Computed values

With r²SCAN+rVV10, we obtain for WAsS2 in P3 a unit-cell volume (48 atoms) of 1005 Å³. Calculations on tungsten digermanide (WGe₂) in I4/mmm with r2SCAN yield a unit cell volume (6 atoms) of 90.36 Å³ and a volume per atom of 15.06 Å³. With PBE, we obtain for rock salt indium nitride in Fm3̄m a conventional cell volume of 104.3 Å³, a number of formula units Z of 4 and a volume per atom of 13.04 Å³. Calculations on Y₁₁NaC₆ in Cm with r2SCAN yield a unit cell volume of 843.1 Å³ and a number of formula units Z of 2.